DFT results

Calculations on La<sub>3</sub>BeTiS<sub>7</sub> (P6<sub>3</sub>, No. 173) with DFT (r2SCAN) yield a principal component of the electric field gradient at the lanthanum site of 12.0 ×10²¹ V/m², an EFG asymmetry parameter η at the La site of 0.30, a magnitude of C<sub>Q</sub>(La) of 59.7 MHz, a highest nuclear quadrupole resonance frequency of lanthanum of 12.7 MHz, a principal component of the electric field gradient at the beryllium site of -0.008 ×10²¹ V/m² and an EFG asymmetry parameter η at the Be site of 0.74.
With DFT (r2SCAN), we obtain for ZrMoCr (Imma) a formation energy of 0.01 eV atom⁻¹.
Calculations on rock-salt BaO (Fm-3m) (-0.5% biaxial strain in the (001) plane) with rigid-ion Morse (force field) yield a strain energy per atom of 0.499 meV per atom and an average in-plane stress (tensile positive) of -0.780 GPa.
With r2SCAN with HSE06 band edges, we obtain for a C<sub>O</sub> center in Mg<sub>3</sub>Nb<sub>6</sub>O<sub>11</sub> (P-3m1, No. 164) (Wyckoff 3f, x = 0.5, y = 0, z = 0.5) (remark: further charges may be stable) a no. of unpaired electrons for defect charge 0 of 0.00, a no. of unpaired electrons for defect charge -1 of 1 and a no. of unpaired electrons for defect charge -2 of 0.00.
With DFT (r2SCAN), we obtain for Cs<sub>2</sub>U<sub>3</sub>Po<sub>2</sub>O<sub>14</sub> (P-1, No. 2) a theoretical minimum direct band gap of 2.28 eV and a theoretical electronic band gap E<sub>g</sub> with SOC included of 1.90 eV.
With r2SCAN+rVV10, we obtain for Zr<sub>2</sub>Ni<sub>2</sub>Sn(100) (P4<sub>2</sub>/mnm, No. 136) (7.0 Å thick film) an E<sub>vac</sub> − E<sub>F</sub> of 3.76 eV.
Calculations on Bi<sub>2</sub>InS<sub>4</sub>Cl(20-3) (C2/m, No. 12) (top layer S, then half a plane of Cl, S and Bi) with r2SCAN+rVV10 yield a change in distance of the outermost S atoms from the slab midplane on relaxation of 0.06 Å.
Calculations on the (100) surface of ZnCoCr4O8 (F-43m) (ending in half a plane of Zn over 2 O, from the bulk band edges) with r2SCAN+U yield a surface ionization energy of 5.17 eV.
With DFT (r2SCAN), we obtain for Ag7Au3Sn (P3m1) an occupation n_5p per Sn atom of 3.2 and an occupied Sn 5p band center relative to the Fermi level of -3.81 eV.
Calculations on YZrRuIr (P4mm, No. 99) with DFT (r2SCAN) yield a Fermi-level DOS including spin-orbit effects of 0.27 per eV per atom and a spin-orbit-corrected cohesive energy E<sub>coh</sub> of 6.28 eV atom⁻¹.
Calculations on NdIrSi (P213) with DFT (r2SCAN) yield a spectral reflectance R(λ) at 450 nm of 49 %, a spectral reflectance R(λ) at 550 nm of 50 %, a spectral reflectance R(λ) at 633 nm of 54 % and a spectral reflectance R(λ) at 650 nm of 54 %.
With hybrid DFT (HSE06), we obtain for Fr<sub>2</sub>NaI (P4/mmm, No. 123) a theoretical band gap of 0.00 eV.